Computed values

r2SCAN+rVV10 gives Tl2PmTbS4 (P2/m) a mean atoms-in-molecules (AIM) basin volume for Tl of 29.8 Å^3, a mean atoms-in-molecules (AIM) basin volume for Pm of 18.3 Å^3, a mean atoms-in-molecules (AIM) basin volume for Tb of 16.3 Å^3 and a mean atoms-in-molecules (AIM) basin volume for S of 29.6 Å^3.
r2SCAN+rVV10 gives RbTlTeCl6 (P-31c) a mean atoms-in-molecules (AIM) basin volume for Rb of 29.5 Å^3, a mean atoms-in-molecules (AIM) basin volume for Tl of 33.1 Å^3, a mean atoms-in-molecules (AIM) basin volume for Te of 17.1 Å^3 and a mean atoms-in-molecules (AIM) basin volume for Cl of 34.0 Å^3.
DFT (r2SCAN) gives La2Pt3ZnGe4 (P-4m2) a mean atoms-in-molecules (AIM) basin volume for La of 21.3 Å^3, a mean atoms-in-molecules (AIM) basin volume for Pt of 23.4 Å^3, a mean atoms-in-molecules (AIM) basin volume for Zn of 14.9 Å^3 and a mean atoms-in-molecules (AIM) basin volume for Ge of 16.8 Å^3.
r2SCAN+rVV10 gives Bi3Te4 (C2/m) a mean atoms-in-molecules (AIM) basin volume for Bi of 28.3 Å^3 and a mean atoms-in-molecules (AIM) basin volume for Te of 42.9 Å^3.